Computed values

According to PET-OMat-S (machine-learned potential), triclinic Ba4Sn3SiGe4 (P1, triclinic) has a formation energy of -0.49 eV/atom. According to r²SCAN+U, monoclinic Rb3CoF6 (C2/m, monoclinic) has a formation energy of -2.72 eV/atom. According to HSEsol, cubic PbSn3Te4 (Pm-3m, cubic) has a formation energy of -0.31 eV/atom. According to HSE06, tetragonal ordered Si0.125Ge0.875 (P-4m2, tetragonal) has a formation energy of 0.01 eV/atom. At the PBEsol level, rhombohedral CsRb2Mg3H9 (R3m, rhombohedral) shows a formation energy of -0.27 eV/atom. At the r2SCAN level, V2SnC MAX phase shows a formation energy of -0.39 eV/atom. According to r2SCAN, trigonal PtZr2N2 (P-3m1, trigonal) has a formation energy of -1.39 eV/atom. At the optPBE-vdW level, MoRuIrO6 (P-3m1) (P-3m1 order with 33% unlike pairs) (remark: not the ground state; doubtful: it includes the strain energy of another functional's geometry) shows a formation energy of -1.16 eV/atom.